Calculated properties

With r²SCAN+rVV10, we obtain for K2Na2CdP2 (R-3m) a unit cell volume (hexagonal axes, 21 atoms) of 644.9 Å³.

Calculations on Mg₂BN₂Br (C2/c, no. 15) with r²SCAN yield a unit cell volume (Z = 4) of 370.5 Å³.

Calculations on arsenopyrite-type RuSbTe with r²SCAN+rVV10 yield a unit cell volume (Z = 4) of 266.2 Å³.

With GGA-PBEsol, we obtain for Mo₃TiC₂Sn₂ (P3m1, no. 156) a unit cell volume (8 atoms) of 115.6 Å³.

Calculations on BiGaO₂(CO₃) (P2₁/c, no. 14) with r²SCAN+rVV10 yield a unit cell volume (32 atoms) of 364.8 Å³.

With r²SCAN+rVV10, we obtain for CoPS₄ (C2/m, no. 12) a unit cell volume (Z = 4) of 445.4 Å³.

Calculations on SrGa₂B₂O₇ (Cmcm, no. 63) with r²SCAN yield a unit cell volume of 559.2 Å³ and a number of formula units Z of 4.

With r²SCAN, we obtain for GaAl₄As₅ (R3m, no. 160) a unit cell volume (hexagonal axes, 30 atoms) of 685.8 Å³ and a volume per atom of 22.86 Å³.

Calculations on Si₂SO₃ (C2, no. 5) with r²SCAN yield a unit cell volume of 199.3 Å³, a number of atoms in the cell of 12 and a volume per atom of 16.61 Å³.

With r²SCAN, we obtain for In₆P₂As₃Sb (Cm, no. 8) a unit cell volume of 685.5 Å³ and a number of atoms in the cell of 24.

With r²SCAN+rVV10, we obtain for LiC₆Br (P6̄, no. 174) a unit cell volume of 110.7 Å³ and a number of atoms in the cell of 8.

With r²SCAN, we obtain for La₃VAs₅ (P6₃/mcm, no. 193) a unit cell volume (Z = 2) of 417.2 Å³.

With GGA-PBEsol, we obtain for Sn₅Ge₃Si₂ (Imm2, no. 44) a unit cell volume of 557.5 Å³ and a number of formula units Z of 2.

Calculations on Nb₂Te₂Se (C2/m, no. 12) with r²SCAN yield a unit cell volume (Z = 4) of 470.8 Å³ and a volume per atom of 23.54 Å³.

With PET-MAD-S 1.6 (machine-learned potential), we obtain for V₂CuGa (Pmmm, no. 47) a unit cell volume of 51.84 Å³ and a number of atoms in the cell of 4.

Calculations on Cd₆Te₄SSe (Cm, no. 8) with HSE yield a unit cell volume (24 atoms) of 777.5 Å³.

With r²SCAN+U, we obtain for CoSnTa₂O₈ (Immm, no. 71) a unit cell volume (Z = 2) of 279.6 Å³.

Calculations on PbGePAs (R3m) with LDA yield a unit cell volume (hexagonal axes, Z = 3) of 283.2 Å³.

Calculations on MoSi2-type Ti₂Pd (I4/mmm, no. 139) with PET-OMat-S (machine-learned potential) yield a unit cell volume of 96.93 Å³ and a number of atoms in the cell of 6.

With r²SCAN, we obtain for La₃Co₄Sn₄ (I4̄3m, no. 217) a unit cell volume of 489.5 Å³ and a number of atoms in the cell of 22.

With r²SCAN, we obtain for ThMo₄Ge₂ (Pnnm, no. 58) a unit cell volume of 254.0 Å³ and a number of formula units Z of 2.

With GGA-PBEsol, we obtain for Hf₃Pt₄Ge₄ (Immm, no. 71) a unit cell volume (22 atoms) of 367.5 Å³ and a volume per atom of 16.71 Å³.

Calculations on TiTa₂CrN₄ (R3m, no. 160) with HSE (remark: doubtful) yield a unit cell volume (hexagonal axes, Z = 3) of 236.4 Å³ and a volume per atom of 9.852 Å³.

With revPBE, we obtain for CaPbS₂ (P4/mmm, no. 123) a unit cell volume (Z = 1) of 104.3 Å³.

Calculations on Sn₃C₂Ge (P6₃mc, no. 186) with r²SCAN yield a unit cell volume (12 atoms) of 238.0 Å³.

Calculations on Sc₂CrCo₉ (P4/mmm, no. 123) with GGA-PBEsol (remark: doubtful) yield a unit cell volume (12 atoms) of 138.5 Å³ and a volume per atom of 11.54 Å³.

With GGA-PBEsol, we obtain for SrPtPdGa₂ (I4̄m2, no. 119) a unit cell volume of 193.1 Å³ and a number of formula units Z of 2.

With MACE-MPA-0 (machine-learned potential), we obtain for Mg₆ZnS₇ (I4̄m2, no. 119) a unit cell volume of 637.6 Å³ and a number of formula units Z of 2.

Calculations on La3GdPt4Bi4 (P-43m) with GGA-PBE yield a unit cell volume (Z = 1) of 332.7 Å³.

With MACE-MPA-0+D3(BJ) (machine-learned potential), we obtain for Li₇Cu₂N₃ (R3̄m, no. 166) a unit cell volume (hexagonal axes, Z = 3) of 377.9 Å³.

With r²SCAN, we obtain for CdZnSnPbAs4 (I-4) a unit cell volume (Z = 2) of 440.9 Å³.

With r²SCAN, we obtain for ScNi₄B₂ (Cmmm, no. 65) a unit cell volume (Z = 2) of 142.4 Å³.